DFT results

crystal, space group, case, theory, remark, result, experimental value
YCoMnO5, #55, -, r2SCAN+U, -, density 5.48 g/cm3; energy relative to competing phases 19 meV atom⁻¹, -
In4N3As, P3m1, -, DFT (r2SCAN), -, density 6.553 g/cm3; mean distance to the closest neighbouring atom 2.222 Å; lattice parameter a 3.690 Å; c-axis lattice parameter 12.38 Å; average distance from the N site to its 4 nearest neighbors 2.204 Å, -
Ag2CdSiS4, Pmn21, -, DFT (r2SCAN), -, density 4.53 g/cm3; energy relative to competing phases -13 meV atom⁻¹; E_coh 3.48 eV per atom, -
Y2CoAlO6, #14, -, r2SCAN+U, -, density 5.85 g/cm3, -
YFe, #63, -, DFT (r2SCAN), -, density 5.45 g/cm3; energy relative to competing phases 126 meV atom⁻¹; E_coh 4.28 eV per atom; density of states at the Fermi level 0.75 per eV per atom, -
amorphous Si24.5Al15.7O34.7N25.1, -, -, r2SCAN+rVV10, a learned potential made the glass, density 2.880 g/cm3; modulus of elasticity 163 GPa; ⟨CN_cation⟩ 4.12; bond length (mean) 1.751 Å; ΔE_form -2.16 eV per atom, -
CuZn3InS5, #20, -, r2SCAN+rVV10, -, density 4.45 g/cm3; energy relative to competing phases 4 meV atom⁻¹; E_coh 3.55 eV per atom, -
MgIn, #88, -, DFT (r2SCAN), -, density 4.83 g/cm3; E_coh 2.15 eV per atom; density of states at the Fermi level 0.326 per eV per atom, -
antiperovskite Ba3SnO, Pm-3m, -, r2SCAN+rVV10, -, density 5.64 g/cm3; energy relative to competing phases -69 meV atom⁻¹; E_coh 4.25 eV per atom; density of states at the Fermi level 0.02 per eV per atom, -
Zn3InAl5Se12, #5, -, r2SCAN+rVV10, -, density 4.53 g/cm3; energy relative to competing phases 19 meV atom⁻¹; E_coh 3.72 eV per atom, -
CuAuSe, #62, -, DFT (r2SCAN), -, density 9.35 g/cm3; energy relative to competing phases -7 meV atom⁻¹; E_coh 3.42 eV per atom, -
β-calcium metal, -, -, DFT (r2SCAN), elastically unstable, density 1.54 g/cm3, "density = 1.52 g/cm³ (bcc, 753 K)"
FeSnPb, Ima2, -, DFT-PBEsol, -, density 10.75 g/cm3; mean distance to the closest neighbouring atom 2.759 Å; lattice parameter a 5.356 Å; cell length b 6.642 Å; c-axis lattice parameter 6.632 Å; average distance from the Fe site to its 10 nearest neighbors 2.794 Å, -
Sb4S3, #166, -, r2SCAN+D4, -, density 5.19 g/cm3; energy relative to competing phases 78 meV atom⁻¹; density of states at the Fermi level 0.03 per eV per atom, -
MnTcO4, #13, -, DFT (r2SCAN), -, density 6.04 g/cm3; energy relative to competing phases 8 meV atom⁻¹, -
MnP-type chromium(III) phosphide, #62, -, DFT (LDA), -, density 5.99 g/cm3; energy relative to competing phases -67 meV atom⁻¹; density of states at the Fermi level 0.70 per eV per atom, "density = 5.46 g/cm³ (MnP type, powder, direct density measurement)"
Zn2Be3O5, Cmc21, -, r2SCAN+rVV10, -, density 4.65 g/cm3; energy relative to competing phases 39 meV atom⁻¹; E_coh 5.37 eV per atom, -
Zr2ON2, #70, spin-restricted, DFT (r2SCAN), -, density 5.36 g/cm3; E_coh 6.97 eV per atom, -
ordered ZnIn0.5Ga0.5, #63, -, DFT (r2SCAN), elastically unstable, density 7.08 g/cm3, -
Nb2Te3, #12, -, r2SCAN+rVV10, -, density 7.62 g/cm3; energy relative to competing phases 19 meV atom⁻¹; E_coh 4.75 eV per atom; density of states at the Fermi level 0.41 per eV per atom, -
K4U3Se9, #150, -, r2SCAN+rVV10, -, density 5.18 g/cm3; energy relative to competing phases 50 meV atom⁻¹; E_coh 4.34 eV per atom, -
Y2HfO5, Cmcm, -, r2SCAN+rVV10, -, density 5.88 g/cm3; energy relative to competing phases 69 meV atom⁻¹; E_coh 7.56 eV per atom, -
Zn3BeTe4, #215, -, DFT (r2SCAN), -, density 5.50 g/cm3; energy relative to competing phases 12 meV atom⁻¹; E_coh 2.69 eV per atom, -
Ta5Pt2, I4/mmm, -, DFT (r2SCAN), -, density 17.76 g/cm3; mean distance to the closest neighbouring atom 2.759 Å; lattice parameter a 3.353 Å; c-axis lattice parameter 21.54 Å; average distance from the Pt site to its 14 nearest neighbors 2.976 Å, -
NbAg3, #225, -, DFT (r2SCAN), -, density 10.01 g/cm3; mean distance to the closest neighbouring atom 2.821 Å; lattice parameter a 6.515 Å; average distance from the Ag site to its 12 nearest neighbors 2.966 Å, -
Be2Ga2O5, Ima2, -, DFT (r2SCAN), -, density 5.06 g/cm3; energy relative to competing phases 196 meV atom⁻¹; E_coh 5.34 eV per atom, -
amorphous Hf-Al-O (cation ratio Hf:Al = 54:46), -, -, r2SCAN+rVV10, a learned potential made the glass, density 7.00 g/cm3, -
CaCuZnMnSe4, #8, -, DFT (r2SCAN), -, density 4.85 g/cm3; energy relative to competing phases 34 meV atom⁻¹; E_coh 3.65 eV per atom; density of states at the Fermi level 0.13 per eV per atom, -
amorphous Zr55N34Ta11, -, -, DFT (r2SCAN), a learned potential made the glass, density 7.661 g/cm3; mean coordination number 10.33; bond length (mean) 2.833 Å; ΔE_form -1.026 eV per atom, -
ZrTa5Al3C3, #8, -, DFT (r2SCAN), -, density 10.48 g/cm3; mean distance to the closest neighbouring atom 2.349 Å; lattice parameter a 5.378 Å; cell length b 9.306 Å; c-axis lattice parameter 7.271 Å; β angle of the conventional unit cell 104.3 °, -
Ba2Pd3SnSb4, #115, -, r2SCAN+rVV10, -, density 7.74 g/cm3, -
GdVO4 (gadolinium orthovanadate), #141, -, DFT (r2SCAN), -, density 5.48 g/cm3; energy relative to competing phases -211 meV atom⁻¹; E_coh 6.59 eV per atom, "density = 5.48 g/cm³ (zircon, single crystal)"